DFT results

Compound, Symmetry, Method, Result
FeNaKO3, "C2/c, monoclinic", r2SCAN+U, net magnetic moment 0.0 μB per atom
IrMnTiZr, "F-43m, cubic", r2SCAN meta-GGA, reflectance (450 nm) 64 %; reflectance (550 nm) 61 %; reflectance (633 nm) 57 %; reflectance (650 nm) 57 %